| Crystal | Space group | Method | Result |
|---|---|---|---|
| Sr₂CdAuZn₄ | Pm, no. 6 | PET-MAD-S 1.6 (machine-learned potential) | unit cell volume 176.0 Å³; number of atoms in the cell 8 |
| CdAt₂ | I4̄2d, no. 122 | HSE06 | unit cell volume 586.2 Å³; number of atoms in the cell 12 |
| HfZrN₂ | P6̄m2, no. 187 | MS-PBEl | volume of the conventional unit cell 47.21 Å³; number of formula units Z 1 |
| TaP | I41md | PBE | conventional cell volume (8 atoms) 127.0 Å³; volume per atom 15.87 Å³ |
| HfTaSe₂Te₂ | P2/m, no. 10 | HSE06+D3(BJ) | volume of the conventional unit cell 143.2 Å³; number of atoms in the cell 6; volume per atom 23.87 Å³ |
| cubic CaF₂ | - | PBEsol | unit cell volume (12 atoms) 159.1 Å³ |
| AlGaS₃ | R32, no. 155 | LDA | unit cell volume (hexagonal axes, Z = 6) 520.3 Å³ |
| Sr₂ThO₄ | Pbam, no. 55 | r2SCAN | volume of the conventional unit cell 238.7 Å³; number of atoms in the cell 14 |